Computed values

CuPN2 in I-42d; the Bethe-Salpeter equation (on r²SCAN's bands); BSE-calculated electron–hole binding energy of the lowest-lying spin-singlet exciton: 0.166 eV; energy of the first bright exciton relative to the lowest singlet exciton: 94 meV; energy difference ΔE between the first non-dark singlet state and the lowest singlet state: 94 meV